* InGa7Se7S (P3m1): HSE06@PBE theoretical Eg 1.6 eV
* SmCrO3 (Pnma): r2SCAN+rVV10 (remark: 4f levels left out) theoretical Eg 2.5 eV
* In4GaPAs4 (R3m, #160): rev-vdW-DF2 theoretical Eg 0.0 eV
* Li(O2)4 (R-3m): HSE06 theoretical Eg 0.0 eV
* Bi2Si3O9 (P6_3/m, #176), (10-10) biaxial strain, ε = -0.75%: B3PW91 theoretical Eg 5.3 eV
* Bi2TaO5 (P2/c): r2SCAN+rVV10 theoretical Eg 0.0 eV
* Y3Rh5Si2 (P4/mbm, #127): r²SCAN theoretical Eg 0.0 eV
* α-KrF2 (I4/mmm), at 2 GPa: DD-RSH-CAM theoretical Eg 8.4 eV
* LiPuAsO (P4/nmm, #129): HSE06 theoretical Eg 0.0 eV
* Pb2MnSi2O7Br (P4bm, #100): HSE06 theoretical Eg 3.8 eV
* Cs2PbF2Br4 (C2/m, #12): PBEsol theoretical Eg 1.0 eV
* Ti4C2SbAs (P-6m2): r²SCAN theoretical Eg 0.0 eV
* CaMg3Hf4Co6 (Pm): HSE06 theoretical Eg 0.0 eV
* Ta4Te7S (Pm), +4.5% biaxial strain in the (001) plane: TASK theoretical Eg 0.0 eV
* Ca2MgBeSb2H2 (P3m1), 1 + 1 superlattice: HSE06 theoretical Eg 1.5 eV
* KFeCr2O8 (C2/m): HSE06 theoretical Eg 3.1 eV
* Pb2NbO2(SeO3)2Cl (P2_1, #4), geometry optimized with r2SCAN: G0W0@HSE06 theoretical Eg 4.7 eV; vs experiment: Pb2NbO2(SeO3)2Cl (monoclinic): band gap = 3.67 eV
* K3Tl5Br8 (R-3m, #166): r2SCAN+rVV10 theoretical Eg 2.8 eV
* HfPtO4 (I4_1md, #109): LDA theoretical Eg 1.0 eV
* Fr5BrClI3 (P-1, #2), P1 ordering, 42% unlike pairs: HSE06 theoretical Eg 4.5 eV
* AuGaBrCl3 (P1, #1): HSE06 theoretical Eg 3.7 eV
* BiAl2Sn3P2Se4S8I (P1, #1): r2SCAN+rVV10 theoretical Eg 0.6 eV
* BaSr2CaSe4 (P2/m, #10): HSE06 theoretical Eg 3.0 eV
* ZrPd5Ga (P4/mmm, #123): rMS-RPBEl theoretical Eg 0.0 eV
* PdPt4 (Immm, #71): HSE06 theoretical Eg 0.0 eV
* BeSnN2 (Pna2_1, #33): GW (G0W0@r2SCAN) theoretical Eg 2.8 eV
* TiNbSi2Sb2 (P4mm): r²SCAN theoretical Eg 0.0 eV
* wurtzite carborundum, ε_[1-100] = +0.8%, uniaxial: GFN1-xTB (tight binding) theoretical Eg 2.7 eV; vs experiment: unstrained SiC (2H, P63mc): band gap = 3.2 eV
* Ba2CrSbO6 (Fm-3m, #225): TASK theoretical Eg 0.8 eV
* NaGeCl3 (R3c, #161), (0001) biaxial strain, ε = +1.5%: DD-r2SCANH theoretical Eg 6.6 eV
* AgBS2 (I-42d, #122): HSE06 theoretical Eg 3.0 eV
* LaErPdTe3 (P21/m): HSE06 (remark: 4f levels left out) theoretical Eg 0.1 eV